DFT results

Na3Dy2SbTe6 in C2/m
functional: r2SCAN+rVV10
formation enthalpy: -1.22 eV per atom

NiTi4S8 in R-3m
functional: r²SCAN
formation enthalpy: -1.35 eV per atom

Zn3SiAs4 in Pmn21
functional: r²SCAN
formation enthalpy: -0.14 eV per atom

CoPdNi5 in R3m
functional: vdW-DF-C09
remark: doubtful: it includes the strain energy of another functional's geometry
formation enthalpy: 0.06 eV per atom

La3Mg2In in P4/mmm
functional: r²SCAN
formation enthalpy: -0.29 eV per atom

Ag2Cu2AsO6 in C2/m
functional: r²SCAN
formation enthalpy: -0.75 eV per atom

ScAuAg2 in I4/mmm
functional: LDA
remark: doubtful: it includes the strain energy of another functional's geometry
formation enthalpy: -0.44 eV per atom

chalcopyrite copper indium selenide in I-42d
functional: r²SCAN
formation enthalpy: -0.56 eV per atom
measured: formation enthalpy -200 kJ/mol

Mg2SnSe4 in Cmc21
functional: MACE-MPA-0 (machine-learned potential)
formation enthalpy: -0.79 eV per atom

defect chalcopyrite HgGa2S4 in I-4
functional: SCAN
formation enthalpy: -0.63 eV per atom

Ge7Si5C2 in R3m
functional: SevenNet-l3i5 (machine-learned potential)
formation enthalpy: 0.32 eV per atom

rock-salt aluminium phosphide in Fm-3m
functional: r2SCAN+D3(BJ)
formation enthalpy: -0.40 eV per atom
measured: AlP (F-43m): formation enthalpy -164.5 kJ/mol, or -0.8525 eV/atom (298 K, relative to white phosphorus)

C10H8CaF4O6 in C2/c
functional: r2SCAN+rVV10
formation enthalpy: -0.92 eV per atom

Hg2SnGeAs4 in I-4
functional: r2SCAN+rVV10
formation enthalpy: -0.01 eV per atom

Hf3Mn3Ge2Si in P-62m
functional: r²SCAN
formation enthalpy: -0.68 eV per atom

KAg2NpBr8 in P-1
functional: r2SCAN+rVV10
formation enthalpy: -1.14 eV per atom

Ca3W2O3N4 in Cmc21
functional: rev-vdW-DF2
formation enthalpy: -1.81 eV per atom

Ca3Al3N5 in P-1
functional: r²SCAN
formation enthalpy: -1.40 eV per atom

Hf4NiGe in I422
functional: r2SCAN-L
remark: doubtful: it includes the strain energy of another functional's geometry
formation enthalpy: -0.44 eV per atom

Mn5C2 in C2/c
functional: r²SCAN
formation enthalpy: 0.00 eV per atom

LuNiC2 in Amm2
functional: RPBE
formation enthalpy: -0.26 eV per atom

Li3MnFe2(BO3)3 in P1
functional: r2SCAN+U
formation enthalpy: -2.30 eV per atom

CuNiSb2 in P-3m1
functional: r²SCAN
formation enthalpy: -0.13 eV per atom

SrMnSi2O6 in C2/c
functional: r2SCAN+U
formation enthalpy: -3.04 eV per atom